Simulation summary

PET-OMat-S (machine-learned potential) gives TaSi5C6 (space group P3m1) a conventional cell volume (12 atoms) of 133.4 Å³ and a volume per atom of 11.12 Å³.
r2SCAN+rVV10 predicts that Nb14C6NTe7Se7 (space group P3) has a conventional cell volume (Z = 1) of 646.8 Å³ and a volume per atom of 18.48 Å³.
rev-vdW-DF2 gives V5MoRu4 (space group P4/mmm) a conventional cell volume of 135.2 Å³, a number of formula units Z of 1 and a volume per atom of 13.52 Å³.
DFT-r2SCAN gives Ba2BrF3 (space group P-3m1) a conventional cell volume (6 atoms) of 131.9 Å³.
r2SCAN+D4 predicts that MoSi2 (molybdenum disilicide) (space group P63/mmc) has a conventional cell volume (Z = 2) of 91.98 Å³.
DFT-PBEsol gives InGa2AlP4 (space group Pm) a conventional cell volume (8 atoms) of 171.4 Å³ and a volume per atom of 21.42 Å³.
DFT-r2SCAN predicts that Ni3SiH (space group R-3c) has a conventional cell volume (hexagonal axes, 30 atoms) of 265.5 Å³.
DFT-r2SCAN gives YPtGa2 (space group Cmcm) a conventional cell volume (Z = 4) of 293.1 Å³ and a volume per atom of 18.32 Å³.
rev-vdW-DF2 gives ordered Al0.25In0.75Se (space group Cm) a conventional cell volume of 457.5 Å³, a number of atoms in the cell of 16 and a volume per atom of 28.59 Å³.
SevenNet-0 (machine-learned potential) predicts that Rb3La3S3Te2Se (space group Cm) has a conventional cell volume (24 atoms) of 846.2 Å³.
r2SCAN+rVV10 predicts that CaMgTe2O8 (space group P2/c) has a conventional cell volume (24 atoms) of 299.0 Å³.
DFT-PBEsol predicts that PtBr2 (platinum(II) bromide) (space group Pa-3) has a conventional cell volume (Z = 4) of 261.9 Å³ and a volume per atom of 21.82 Å³.
r2SCAN+rVV10 predicts that Nd2(CN2)3 (space group C2/m) has a conventional cell volume (Z = 2) of 307.6 Å³.
PET-OMAD-S (machine-learned potential) gives ordered GaP0.25As0.75 (space group Pmm2) a conventional cell volume of 176.1 Å³ and a number of atoms in the cell of 8.
DFT-HSE06 gives AgMg2AlSe4 (space group Pmn21) a conventional cell volume of 410.9 Å³, a number of formula units Z of 2 and a volume per atom of 25.68 Å³.
DFT-r2SCAN gives Ni4Rh5H3 (space group Immm) a conventional cell volume of 240.5 Å³ and a number of atoms in the cell of 24.
MACE-MPA-0 (machine-learned potential) predicts that B12PbSn (space group P4/mmm) has a conventional cell volume of 146.1 Å³ and a number of atoms in the cell of 14.
DFT-r2SCAN predicts that ordered GaTe0.5S0.5 (space group P4/mmm) has a conventional cell volume of 87.06 Å³, a number of atoms in the cell of 4 and a volume per atom of 21.76 Å³.
DFT-PBE gives InAlAsP (space group Pmm2) a conventional cell volume of 99.35 Å³, a number of atoms in the cell of 4 and a volume per atom of 24.84 Å³.
DFT-PBE predicts that Li2TiO3 (lithium metatitanate) (space group Cmcm) has a conventional cell volume (24 atoms) of 255.4 Å³.
DFT-PBE predicts that LaBiGa2O6 (space group R3) has a conventional cell volume (hexagonal axes, 30 atoms) of 370.5 Å³ and a volume per atom of 12.35 Å³.
PET-OMat-S (machine-learned potential) gives LuZnNO (space group P4/mmm) a conventional cell volume of 48.47 Å³, a number of formula units Z of 1 and a volume per atom of 12.12 Å³.
r2SCAN+rVV10 predicts that Co2GaTaS6 (space group P63/mmc) has a conventional cell volume (80 atoms) of 1338 Å³ and a volume per atom of 16.73 Å³.
SevenNet-0 (machine-learned potential) predicts that Sn3S2Se (space group I4/mmm) has a conventional cell volume of 311.7 Å³ and a number of formula units Z of 2.